1. half-Heusler zirconium nickel stannide (F-43m, #216): hybrid DFT (HSE06) theoretical Eg 0.59 eV [measured: band gap 0.66 eV (half-Heusler, single crystal, ARPES)]
2. monoclinic InGaSSe (Cm, #8), 2D sheet, 2-layer slab: r2SCAN+D3(BJ) mean nearest-neighbour (NN) spacing 2.443 Å, vertical distance between the top and bottom atoms 13.36 Å, average layer-to-layer distance 8.178 Å
3. trigonal CaAlSiH (P3m1, #156), biaxial ε∥ = -1%, (0001) plane: GLLB-SC directionally averaged hole effective mass (harmonic mean) 0.394 mₑ
4. Ti2N2IF (P21/m): r2SCAN+rVV10 net spin moment 0.00 Bohr magnetons per atom
5. trigonal Rb2CuRhBr6 (P-3m1, #164): r2SCAN, of the electrons alone n_max − n_min 0.313, refr. index 2.231
6. trigonal TiSi3C4 (P3m1, #156): DFT-LDA theoretical smallest direct gap 1.298 eV
7. orthorhombic ordered Sn2.25Si0.75O4 (C222, #21), neutral H_i, 28-atom supercell: r2SCAN+rVV10 (remark: doubtful) M_tot per cell 0.500 μ_B, largest on-site spin moment 0.131 μ_B
8. monoclinic FeOCl·H2O (P2_1, #4): r2SCAN+rVV10 calculated density 2.62 g cm⁻³, cohesion energy 3.98 eV per atom
9. hexagonal LiSrSb (P-62m, #189): DFT (r2SCAN) hole density-of-states effective mass 0.389 mₑ, splitting between the top two valence bands at the VBM 0.13 eV
10. tetragonal ZrTaC2 (P4/mmm, #123), 1/1 SL: DFT (PBE) DOS within ~0.4 eV of EF 0.281 states/eV per atom
11. hexagonal Mg2GaB2 (P6_3/mmc, #194), wavelength: 830, thickness: 10: DFT (r2SCAN) lowest of the three principal plasma energies 4.16 eV, lowest plasmon energy ħω_pl 16.57 eV
12. hexagonal SrPdTe (P6_3/mmc, #194): DFT (PBE) calculated density 6.57 g cm⁻³, energy relative to the most stable decomposition products 16 meV/atom, cohesion energy 3.73 eV per atom, DOS(EF) 0.01 per eV per atom
13. orthorhombic Ta2NiP (Pnma, #62): DFT (r2SCAN) volume 14.2 A^3/atom
14. monoclinic Na10Fe2O7 (Cm, #8): DFT (r2SCAN) calculated density 2.39 g cm⁻³, energy relative to the most stable decomposition products 75 meV/atom, cohesion energy 3.49 eV per atom
15. tetragonal Ru2Al3 (I4/mmm, #139): DFT (PBEsol) volume 13.5 A^3/atom
16. monoclinic V2O2N (C2/m, #12): DFT (r2SCAN) net spin moment 0.60 Bohr magnetons per atom